Task: estimate the PET-OMat-S (machine-learned potential) result for Pb6S2SeTe3 (space group C2/m).
Answer: cell volume 758.4 Å³, number of atoms in the cell 24 and volume per atom 31.60 Å³